Calculated properties

r2SCAN+rVV10 run on Bi8FeSb3S16Br4 [P-1] finished: cell volume per atom = 24 A^3/atom
r2SCAN run on Rb2Zr3OF12 [R-3m] finished: centre of the most intense infrared absorption band = 470 cm⁻¹, I_IR of the strongest band = 1392 km/mol, combined IR intensity of all vibrational modes = 6817 km/mol, highest LO frequency of the IR-active modes = 679 cm⁻¹
r2SCAN+rVV10 run on Np2CrTl2S6 [No. 12] finished: magnetic moment at the Cr site = 2.88 μB
r2SCAN+rVV10 run on Tm2NdTl3Se6 [No. 12] finished: cell volume per atom = 29 A^3/atom